Computed values

Crystal; Symmetry; Method; Result; experiment
Ba2PdCrO6 (barium palladium chromium oxide); No. 164; DFT-r2SCAN; "Curie temperature 3.9 K; magnetic ordering temperature in the mean-field approximation 11 K; Θ_CW 11 K; width of the magnon spectrum 6.4 meV; magnon stiffness 4.7 meV Å²; exchange stiffness 0.03 pJ/m"; -
K2LiZnF6 (potassium lithium zinc fluoride); No. 225; DFT-r2SCAN; "Curie temperature 146 K; magnetic ordering temperature in the mean-field approximation 182 K; Θ_CW 182 K; width of the magnon spectrum 127 meV"; -
RbTl2VI6 (rubidium thallium vanadium iodide); No. 146; r2SCAN+U+rVV10; "Curie temperature 7.4 K; magnetic ordering temperature in the mean-field approximation 9.4 K; Θ_CW 9.4 K; width of the magnon spectrum 3.3 meV"; -
Cs2CrI2Cl2; No. 64; r2SCAN+U+rVV10; "Curie temperature 78 K; magnetic ordering temperature in the mean-field approximation 184 K; Θ_CW 184 K; width of the magnon spectrum 47 meV"; -
3c-Fe7Se8; -; DFT-r2SCAN; "Curie temperature 677 K; magnetic ordering temperature in the mean-field approximation 970 K; Θ_CW -627 K; width of the magnon spectrum 226 meV; magnon stiffness 1720 meV Å²; exchange stiffness 10 pJ/m"; Curie temperature 189 °C (hexagonal 3C)
AuRhF5 (gold rhodium fluoride); No. 15; DFT-r2SCAN; "Curie temperature 64 K; magnetic ordering temperature in the mean-field approximation 93 K; Θ_CW 93 K; width of the magnon spectrum 77 meV; magnon stiffness 160 meV Å²; exchange stiffness 0.61 pJ/m"; -
Ba3LaSn2O9 (barium lanthanum tin oxide); No. 164; DFT-r2SCAN; "Curie temperature 73 K; magnetic ordering temperature in the mean-field approximation 92 K; Θ_CW 92 K; width of the magnon spectrum 552 meV"; -
Sc12Co6Ge (scandium cobalt germanide); No. 204; DFT-r2SCAN; "Curie temperature 153 K; magnetic ordering temperature in the mean-field approximation 223 K; Θ_CW 223 K"; -